Crystal; Symmetry; Method; Density [g/cm³]; Energy above competing phases [meV/atom]
HSi2O3Br; R3; rev-vdW-DF2; 2.33; 39